Computed values

r²SCAN gives CaAu6Bi2 (P3m1, no. 156) a Ca 3d contribution to N(EF) in states per eV per Ca atom of 0.19, an Au 5d contribution to N(EF) in states per eV per Au atom of 0.058, a Bi 6s contribution to N(EF) in states per eV per Bi atom of 0.034 and a Bi 6p contribution to N(EF) in states per eV per Bi atom of 0.52.